DFT results

double perovskite ScCa2SbO6, T = 600 K | r2SCAN | cubic forces at classical thermal displacements percent of harmonic 21 | four phonon percent of heat carrying phonons scattering 15 | tunnelling percent of conductivity 22
CuAu-ordered Ga2SbAs in P-4m2, at 600 K | r2SCAN+rVV10 | cubic forces at classical thermal displacements percent of harmonic 24 | four phonon percent of heat carrying phonons scattering 22 | tunnelling percent of conductivity 1